DFT-r2SCAN gives Ba<sub>5</sub>Eu (space group Cmmm) a Eu atomic magnetic moment μ(Eu) of 7.32 μB. DFT-r2SCAN predicts that MgNiPd14 (space group Amm2) has a Ni atomic magnetic moment μ(Ni) of 1.19 μB. DFT-r2SCAN gives CoMnS<sub>4</sub> (space group P2<sub>1</sub>/c) a Co atomic magnetic moment μ(Co) of -2.15 μB and a Mn atomic magnetic moment μ(Mn) of 4.12 μB. r2SCAN+rVV10 gives GeV<sub>4</sub>Te<sub>8</sub> (space group F-43m) a Ge atomic magnetic moment μ(Ge) of 0.04 μB and a V atomic magnetic moment μ(V) of 1.96 μB. r2SCAN+U gives Ca<sub>2</sub>CrWO<sub>6</sub> (space group P-1) a Cr atomic magnetic moment μ(Cr) of 2.33 μB. DFT-r2SCAN gives KNaIrF<sub>6</sub> (space group P312) an Ir atomic magnetic moment μ(Ir) of 0.53 μB and a F atomic magnetic moment μ(F) of 0.04 μB. r2SCAN+U gives TlNiOs<sub>2</sub>O<sub>8</sub> (space group P-3) a Ni atomic magnetic moment μ(Ni) of -1.58 μB and an Os atomic magnetic moment μ(Os) of 0.46 μB. r2SCAN+rVV10 predicts that UIn2Cl4F2 (space group C2/m, #12) has a U atomic magnetic moment μ(U) of 1.59 μB and a F atomic magnetic moment μ(F) of -0.03 μB. DFT-r2SCAN predicts that EuRhIr (space group Imma) has a Eu atomic magnetic moment μ(Eu) of 6.69 μB, a Rh atomic magnetic moment μ(Rh) of -0.31 μB and an Ir atomic magnetic moment μ(Ir) of -0.43 μB. r2SCAN+rVV10 predicts that Tl<sub>2</sub>Bi<sub>2</sub>NpS<sub>6</sub> (space group C2/m) has a Np atomic magnetic moment μ(Np) of 2.95 μB. DFT-r2SCAN predicts that Rb2CuClF3 (space group Aea2) has a Cu atomic magnetic moment μ(Cu) of 0.72 μB and a Cl atomic magnetic moment μ(Cl) of 0.06 μB. DFT-r2SCAN predicts that V<sub>5</sub>Mo<sub>4</sub>Mn (space group P4/mmm) has a Mn atomic magnetic moment μ(Mn) of 2.89 μB. DFT-r2SCAN predicts that RbLiPuO<sub>3</sub> (space group P2<sub>1</sub>/m) has a Pu atomic magnetic moment μ(Pu) of 3.49 μB. r2SCAN+U gives Ba<sub>2</sub>NiPuO<sub>6</sub> (space group Fm-3m) a Ni atomic magnetic moment μ(Ni) of 1.61 μB, a Pu atomic magnetic moment μ(Pu) of 2.34 μB and an O atomic magnetic moment μ(O) of -0.07 μB. r2SCAN+rVV10 predicts that CsK3U2Te6 (space group C2/m) has a U atomic magnetic moment μ(U) of 2.24 μB. r2SCAN+rVV10 predicts that Rb<sub>2</sub>Ce<sub>2</sub>PaSe<sub>6</sub> (space group C2/m) has a Ce atomic magnetic moment μ(Ce) of 1.01 μB and a Pa atomic magnetic moment μ(Pa) of -0.97 μB.